Computed values

[MACE-MPA-0 (machine-learned potential)] Sc3NiC4 (Immm): volume of the unit cell = 178.1 Å³, number of atoms in the cell = 16
[LDA] Pb2SbAuTe5 (P3m1): volume of the unit cell = 260.7 Å³, number of formula units Z = 1, volume per atom = 28.97 Å³